Calculated properties

Ba2MnHfO6 (Fm-3m); r2SCAN+U; S_vib(50 K) 13 J/(mol K); S_vib(100 K) 53 J/(mol K); S_vib(200 K) 141 J/(mol K); S_vib(298 K) 215 J/(mol K); S_vib(600 K) 370 J/(mol K); S_vib(1000 K) 493 J/(mol K)
Nd3Te4 (#220); r2SCAN+rVV10; S_vib(50 K) 63.7 J/(mol K); S_vib(100 K) 152.6 J/(mol K); S_vib(200 K) 263.9 J/(mol K); S_vib(298 K) 331.8 J/(mol K); S_vib(600 K) 452.9 J/(mol K); S_vib(1000 K) 541.8 J/(mol K)
Bi2O6Se (#68); r2SCAN meta-GGA; S_vib(50 K) 27.9 J/(mol K); S_vib(100 K) 75.6 J/(mol K); S_vib(200 K) 159.3 J/(mol K); S_vib(298 K) 225.0 J/(mol K); S_vib(600 K) 361.8 J/(mol K); S_vib(1000 K) 470.7 J/(mol K)
VZn2O4 (#74); r2SCAN+U; S_vib(50 K) 7.7 J/(mol K); S_vib(100 K) 31.5 J/(mol K); S_vib(200 K) 87.5 J/(mol K); S_vib(298 K) 136.5 J/(mol K); S_vib(600 K) 242.2 J/(mol K); S_vib(1000 K) 327.6 J/(mol K)
ilmenite-type MgNaCl3; r2SCAN meta-GGA; S_vib(50 K) 15.5 J/(mol K); S_vib(100 K) 53.5 J/(mol K); S_vib(200 K) 118.5 J/(mol K); S_vib(298 K) 163.5 J/(mol K); S_vib(600 K) 247.5 J/(mol K); S_vib(1000 K) 310.5 J/(mol K)
CrSr2BaO5 (#140); r2SCAN+U; S_vib(50 K) 21.6 J/(mol K); S_vib(100 K) 75.6 J/(mol K); S_vib(200 K) 171.9 J/(mol K); S_vib(298 K) 242.1 J/(mol K); S_vib(600 K) 384.3 J/(mol K); S_vib(1000 K) 495.0 J/(mol K)
Rb3Sn2(SO4)2Cl3 (C2/m); r2SCAN meta-GGA; S_vib(50 K) 104 J/(mol K); S_vib(100 K) 241 J/(mol K); S_vib(200 K) 432 J/(mol K); S_vib(298 K) 563 J/(mol K); S_vib(600 K) 830 J/(mol K); S_vib(1000 K) 1044 J/(mol K)
CoLiRb2H6 (#164); r2SCAN meta-GGA; S_vib(50 K) 29 J/(mol K); S_vib(100 K) 68 J/(mol K); S_vib(200 K) 126 J/(mol K); S_vib(298 K) 170 J/(mol K); S_vib(600 K) 280 J/(mol K); S_vib(1000 K) 385 J/(mol K)
YBiOS2 (P4/nmm); r2SCAN+rVV10; S_vib(50 K) 18.5 J/(mol K); S_vib(100 K) 54.0 J/(mol K); S_vib(200 K) 113.0 J/(mol K); S_vib(298 K) 155.5 J/(mol K); S_vib(600 K) 237.5 J/(mol K); S_vib(1000 K) 300.0 J/(mol K)
TaF5 (#12); r2SCAN+rVV10; S_vib(50 K) 18.6 J/(mol K); S_vib(100 K) 52.8 J/(mol K); S_vib(200 K) 112.2 J/(mol K); S_vib(298 K) 157.2 J/(mol K); S_vib(600 K) 249.0 J/(mol K); S_vib(1000 K) 322.2 J/(mol K) [experimental value: standard entropy = 171.5 J/(mol K) (298 K)]
MnP4O11 (#14); r2SCAN+U; S_vib(50 K) 24 J/(mol K); S_vib(100 K) 75 J/(mol K); S_vib(200 K) 176 J/(mol K); S_vib(298 K) 266 J/(mol K); S_vib(600 K) 470 J/(mol K); S_vib(1000 K) 653 J/(mol K)
AgGe2As3 (#9); r2SCAN meta-GGA; S_vib(50 K) 32.4 J/(mol K); S_vib(100 K) 82.8 J/(mol K); S_vib(200 K) 163.8 J/(mol K); S_vib(298 K) 218.4 J/(mol K); S_vib(600 K) 319.8 J/(mol K); S_vib(1000 K) 395.4 J/(mol K)
C5H4CuN3O (#62); r2SCAN+rVV10; S_vib(50 K) 25 J/(mol K); S_vib(100 K) 67 J/(mol K); S_vib(200 K) 137 J/(mol K); S_vib(298 K) 192 J/(mol K); S_vib(600 K) 329 J/(mol K); S_vib(1000 K) 463 J/(mol K)
CaSrSi (#62); r2SCAN meta-GGA; S_vib(50 K) 12.3 J/(mol K); S_vib(100 K) 38.4 J/(mol K); S_vib(200 K) 80.1 J/(mol K); S_vib(298 K) 107.7 J/(mol K); S_vib(600 K) 158.4 J/(mol K); S_vib(1000 K) 196.5 J/(mol K)
Ca2YNbO6 (P21/c); r2SCAN meta-GGA; S_vib(50 K) 11 J/(mol K); S_vib(100 K) 49 J/(mol K); S_vib(200 K) 135 J/(mol K); S_vib(298 K) 208 J/(mol K); S_vib(600 K) 362 J/(mol K); S_vib(1000 K) 484 J/(mol K)
Ag5BS4 (Pmmn); r2SCAN meta-GGA; S_vib(50 K) 68 J/(mol K); S_vib(100 K) 154 J/(mol K); S_vib(200 K) 277 J/(mol K); S_vib(298 K) 363 J/(mol K); S_vib(600 K) 526 J/(mol K); S_vib(1000 K) 651 J/(mol K)